We ran r2SCAN on SrMn4O8 in C2/m and found that its volume is 13.7 Å³ per atom.
When CaY4Bi5 in I4/m is calculated with r2SCAN, the shear modulus is 27 GPa and the Young's modulus is 69 GPa.
We ran r2SCAN on Sr3In2Al in Pnma and found that its resistivity times mean free path along worst axis is 122 ×10⁻¹⁶ Ω m².
We ran HSE06 on the (10-10) surface of MgZnO2 in P3m1 (outermost layer ZnO, subsurface MgO, from the bulk band edges) and found that its surface electron affinity is 3.80 eV.
We ran PBEsol on MoPt2Si2Ge in Pmc21 and found that its elastic Debye temperature is 391.6 K.
We ran r2SCAN on Li4RhH4 in I4/m and found that its width of hyperbolic range is 0.70 eV and its mean interband ε2 from 800 to 2500 nm is 6.2.
When TlNiTc2O8 in C2/m is calculated with r2SCAN+U, the electrons per atom (filled shells, Tc 4d) is 4.3, the band centre from the Fermi level (filled shells, Tc 4d) is -7.27 eV, the electrons per atom (filled shells, O 2p) is 4.7 and the band centre from the Fermi level (filled shells, O 2p) is -5.37 eV.
We ran r2SCAN on Hf3C2P in P63/mmc and found that its absorption of a small sphere in water (400 to 700 nm) is 14 μm²/μm³ and its absorption of a small sphere in water (700 to 1350 nm) is 7.4 μm²/μm³.